DFT results

With DFT (r2SCAN), we obtain for NaLi2Si (space group P63/mmc) a unit cell volume (Z = 2) of 163.1 Å³.
With DFT (PBEsol), we obtain for Pt5 V3 (space group Amm2, #38) a unit cell volume (Z = 2) of 225.5 Å³.
Calculations on Al1 In1 S2 (space group C2/c, #15) with r²SCAN+rVV10 yield a conventional cell volume of 1570 Å³ and a number of formula units Z of 16.
Calculations on ordered Cd0.25Hg0.75S0.5Te0.5 (space group R3m, #160) with SevenNet-0 (machine-learned potential) yield a unit cell volume (hexagonal axes) of 762.3 Å³ and a number of atoms in the cell of 24.
Calculations on Nb2 Ni1 S4 Se2 (space group C2/m, #12) with r²SCAN+D3(BJ) yield a unit cell volume of 353.0 Å³, a number of formula units Z of 2 and a volume per atom of 19.61 Å³.
With DFT (PBEsol), we obtain for Al2 B2 Ga1 N1 P4 (space group Imm2, #44) a volume of the conventional unit cell (Z = 2) of 291.9 Å³ and a volume per atom of 14.60 Å³.
Calculations on B1 In3 Sb4 (space group P4/mmm, #123) with PET-MAD-S 1.6 (machine-learned potential) yield a conventional cell volume of 208.0 Å³ and a number of formula units Z of 1.
Calculations on Mn1 Na1 O6 W1 Y1 (space group P2_1, #4) with DFT (r2SCAN) yield a unit cell volume (20 atoms) of 235.8 Å³.
Calculations on VW (space group Cmmm) with SCAN yield a unit cell volume of 57.66 Å³ and a number of formula units Z of 2.
With DFT (r2SCAN), we obtain for Hf1 Li1 Mn1 Se4 (space group Imma, #74) a cell volume V (28 atoms) of 650.4 Å³.
With DFT (r2SCAN), we obtain for YCuMg3S5 (space group Cmcm) a conventional cell volume (Z = 4) of 729.6 Å³.
With SevenNet-0 (machine-learned potential), we obtain for Co1 Rh2 S2 Se2 (space group Imma, #74) a cell volume V (28 atoms) of 495.0 Å³.
With DFT (PBE), we obtain for Al1 C1 N3 Nb2 Ta1 (space group Pmm2, #25) a unit cell volume (8 atoms) of 83.81 Å³.
With MACE-MPA-0 (machine-learned potential), we obtain for Lu1 O4 W1 (space group P2/c, #13) a cell volume V of 146.1 Å³, a number of formula units Z of 2 and a volume per atom of 12.18 Å³.
With DFT (r2SCAN), we obtain for InAlF4 (space group C2/c) a unit cell volume (24 atoms) of 321.4 Å³.
With DFT (LDA), we obtain for NaS (space group C2/m) a cell volume (8 atoms) of 157.3 Å³ and a volume per atom of 19.66 Å³.
Calculations on Al1 Nb1 O4 (space group I-4m2, #119) with DFT (r2SCAN) yield a cell volume of 136.9 Å³, a number of formula units Z of 2 and a volume per atom of 11.40 Å³.
Calculations on N7 P4 Rb1 (space group Pnma, #62) with r²SCAN+rVV10 yield a cell volume (48 atoms) of 569.3 Å³.
Calculations on Sc3RuAl3Sn2 (space group P-62m) with DFT (r2SCAN) yield a cell volume of 176.2 Å³ and a number of atoms in the cell of 9.
Calculations on As1 Na1 P5 Pd3 (space group C2/c, #15) with DFT (PBEsol) yield a unit cell volume (Z = 8) of 1371 Å³ and a volume per atom of 17.14 Å³.
With DFT (r2SCAN), we obtain for BaMgCd (space group P-6m2) a cell volume V (Z = 1) of 103.2 Å³.
Calculations on C1 Sn1 (space group Imm2, #44) with hybrid DFT (HSE06) yield a conventional cell volume of 192.9 Å³ and a number of formula units Z of 6.
Calculations on Mn7 N2 V1 (space group P4/mmm, #123) with MACE-MPA-0 (machine-learned potential) yield a unit-cell volume of 107.3 Å³ and a number of formula units Z of 1.
Calculations on ordered Rb0.5Na0.5AgTe (space group P-3m1, #164) with hybrid DFT (HSE06) yield a unit-cell volume (6 atoms) of 182.0 Å³.